Simulation summary

Y4RhZn3 in P4/mmm / r2SCAN / density of states at the Fermi level 0.70 per eV per atom
MgGaSb in Pnma / r2SCAN / density of states at the Fermi level 0.073 per eV per atom
Au4GaAl in P2_1/c / r2SCAN / density of states at the Fermi level 0.29 per eV per atom
Y3PdCu2 in Cmmm / r2SCAN / density of states at the Fermi level 0.64 per eV per atom
Ni4CuZn5 in P4/mmm / r2SCAN / density of states at the Fermi level 0.32 per eV per atom
V4Mn5Ga in P4/mmm / r2SCAN / density of states at the Fermi level 0.35 per eV per atom
Zr2Pt5Si3 in Cmc2_1 / r2SCAN / density of states at the Fermi level 0.36 per eV per atom
Sr8Mg2Ga in C2/m / r2SCAN / density of states at the Fermi level 0.68 per eV per atom
Sc5Au in C2/m / r2SCAN / density of states at the Fermi level 0.87 per eV per atom
HfTiB4 in Immm / r2SCAN / density of states at the Fermi level 0.11 per eV per atom
V2WOs in Fm-3m / r2SCAN / density of states at the Fermi level 0.46 per eV per atom
CaY2Cu in P4/mmm / r2SCAN / density of states at the Fermi level 0.87 per eV per atom
Zr2Cu2Al3 in Cmcm / r2SCAN / density of states at the Fermi level 0.29 per eV per atom
Ba2MgGa4Ge3 in P-4m2 / r2SCAN / density of states at the Fermi level 0.35 per eV per atom
PtGa3 in Cmcm / r2SCAN / density of states at the Fermi level 0.24 per eV per atom
Sc3Fe7B2 in R-3m / r2SCAN / density of states at the Fermi level 0.37 per eV per atom
KTlTe5 in Cm / r²SCAN+rVV10 / density of states at the Fermi level 0.016 per eV per atom
SrPd3Ag2 in P6/mmm / r2SCAN / density of states at the Fermi level 0.35 per eV per atom
YMg5 in P6/mmm / r2SCAN / density of states at the Fermi level 0.52 per eV per atom
Tb5Ru19P12 in P-62m / r2SCAN / density of states at the Fermi level 0.42 per eV per atom
Ba2Mg in P4/mmm / r2SCAN / density of states at the Fermi level 0.96 per eV per atom
Zr3NbRh2 in P4/mmm / r2SCAN / density of states at the Fermi level 0.68 per eV per atom
Ca4Ir8As7 in P2_1/m / r2SCAN / density of states at the Fermi level 0.42 per eV per atom
La2Pd3CuGa4 in P-4m2 / r2SCAN / density of states at the Fermi level 0.63 per eV per atom